Computed values

CrSe6U2 (space group P21/c) was studied in r²SCAN, where its centroid of the occupied Se 4p PDOS (EF = 0) equals -2.61 eV. La2Ni3P4Ru (space group P-4m2) was studied in r²SCAN, where its centroid of the occupied Ru 4d PDOS (EF = 0) equals -2.82 eV, its phosphorus 3p occupation number per atom equals 3.6 and its centroid of the occupied P 3p PDOS (EF = 0) equals -4.49 eV. Within r²SCAN, AsCaGe (space group P4/nmm) is found to have a centroid of the occupied As 4p PDOS (EF = 0) of -2.28 eV. AsBa2InSb (space group P21/m) was studied in r2SCAN+rVV10, where its centroid of the occupied As 4p PDOS (EF = 0) equals -1.70 eV. Within r²SCAN, InNiS3Ti (space group P21/m) is found to have a centroid of the occupied Ti 3d PDOS (EF = 0) of -2.99 eV, a sulfur 3p occupation number per atom of 4.6 and a centroid of the occupied S 3p PDOS (EF = 0) of -3.91 eV. GeLaPPd (space group P4/nmm) was studied in r²SCAN, where its centroid of the occupied Ge 4s PDOS (EF = 0) equals -9.13 eV, its germanium 4p occupation number per atom equals 2.7, its centroid of the occupied Ge 4p PDOS (EF = 0) equals -3.60 eV, its phosphorus 3p occupation number per atom equals 3.7 and its centroid of the occupied P 3p PDOS (EF = 0) equals -2.62 eV. CrNa2S6Sb2 (space group C2/m) was studied in r²SCAN, where its centroid of the occupied S 3p PDOS (EF = 0) equals -3.23 eV. Within r²SCAN, As4Ca2GaNi3 (space group P-4m2) is found to have a centroid of the occupied As 4s PDOS (EF = 0) of -11.83 eV, an arsenic 4p occupation number per atom of 3.9 and a centroid of the occupied As 4p PDOS (EF = 0) of -4.29 eV. Within r²SCAN, Cu2GaS3 (space group Cc) is found to have a centroid of the occupied S 3p PDOS (EF = 0) of -3.80 eV. Within r²SCAN, BiCuYb (space group P63/mmc) is found to have a centroid of the occupied Bi 6s PDOS (EF = 0) of -11.86 eV, a bismuth 6p occupation number per atom of 3.8 and a centroid of the occupied Bi 6p PDOS (EF = 0) of -3.34 eV.